First-principles data

| crystal | space group | case | method | N(E) within ~0.4 eV of E_F [states/eV per atom] |
|---|---|---|---|---|
| LaSnSe | I4/mmm | neutral native selenium interstitial, 30-site supercell | rev-vdW-DF2 | 0.285 |